Task: estimate the r2SCAN result for Ga3AlP4 (space group I-42m).
Answer: net magnetic moment 0.00 μB/formula unit

Q: What does r2SCAN give for tetragonal sodium rhenium germanide NaReGe4 (space group I4/mcm)?
A: The net magnetic moment is 0.00 μB/formula unit.

Q: What does PBE+U give for BaSr2Cr3O9 (space group P1) (remark: another spin order may be lower)?
A: The net magnetic moment is 6.0 μB/formula unit.

Q: What does r2SCAN give for tetragonal BaYb2SiO5 (space group I4/mcm)?
A: The net magnetic moment is 0.00 μB/formula unit.

Q: What does PBE give for monoclinic yttrium gold iodide Y3AuI3 (space group P2_1/m)?
A: The net magnetic moment is 0.00 μB/formula unit.

Q: What does PBE give for Cs2AgTaS4 (space group Fddd)?
A: The net magnetic moment is 0.00 μB/formula unit.

Q: What does r2SCAN give for orthorhombic cesium iron zinc arsenide CsFeZnAs2 (space group Pmma)?
A: The net magnetic moment is 0.00 μB/formula unit.

Q: What does PBEsol give for tetragonal barium iron titanium oxide BaFe2TiO6 (space group P4/mmm) (remark: doubtful; another spin order may be lower)?
A: The net magnetic moment is 4.94 μB/formula unit.